{"formula": "PdCu4Al2", "sg": "I4/mmm", "xc": "r2SCAN", "volume of the unit cell (14 atoms) [Å³]": 177.0}
{"formula": "PbP", "sg": "#12", "xc": "LDA", "volume of the conventional unit cell [Å³]": 587.8, "number of atoms in the cell": 24, "volume per atom [Å³]": 24.49}
{"formula": "B5N3PAs", "sg": "#44", "xc": "PBEsol", "volume of the unit cell (Z = 2) [Å³]": 164.9}
{"formula": "Ag3Sc2Mg2", "sg": "#166", "xc": "PBEsol", "conventional cell volume (hexagonal axes, Z = 3) [Å³]": 421.2, "volume per atom [Å³]": 20.06}
{"formula": "AlGa3In2P6", "sg": "#5", "xc": "PET-MAD-S 1.6+D3(BJ) (machine-learned potential)", "unit cell volume (Z = 2) [Å³]": 519.8, "volume per atom [Å³]": 21.66}
{"formula": "Sn3Pd12Ti", "sg": "#123", "xc": "r2SCAN", "volume of the conventional unit cell (Z = 1) [Å³]": 251.2, "volume per atom [Å³]": 15.70}
{"formula": "SnW2Ta", "sg": "#40", "xc": "SevenNet-0 (machine-learned potential)", "cell volume (Z = 4) [Å³]": 279.3, "volume per atom [Å³]": 17.46}
{"formula": "Cu3Cd2Sn", "sg": "P63/mmc", "xc": "r2SCAN", "unit-cell volume (Z = 2) [Å³]": 197.6}
{"formula": "Sn4Ge2PbSi", "sg": "#8", "xc": "PBEsol", "unit-cell volume [Å³]": 486.7, "number of atoms in the cell": 16}
{"formula": "ZnUSr2O6", "sg": "#225", "xc": "PBEsol", "volume of the conventional unit cell (Z = 4) [Å³]": 553.3}
{"formula": "Mg2SnF6", "sg": "P-31m", "xc": "HSE06", "volume of the unit cell (9 atoms) [Å³]": 123.8}
{"formula": "Ce3Pt2Sn3", "sg": "Cmcm", "xc": "r2SCAN", "unit cell volume [Å³]": 813.4, "number of atoms in the cell": 32}
{"formula": "LuNiSi", "sg": "I41md", "xc": "PBEsol", "volume of the conventional unit cell [Å³]": 200.6, "number of formula units Z": 4}
{"formula": "SnPbSe2", "sg": "#166", "xc": "r2SCAN", "volume of the conventional unit cell (hexagonal axes, 12 atoms) [Å³]": 338.3, "volume per atom [Å³]": 28.19}
{"formula": "MoW2Ta", "sg": "#99", "xc": "r2SCAN", "cell volume (4 atoms) [Å³]": 65.08}
{"formula": "Ce2MgNi2", "sg": "P4/mbm", "xc": "r²SCAN+rVV10", "unit cell volume (10 atoms) [Å³]": 200.4, "volume per atom [Å³]": 20.04}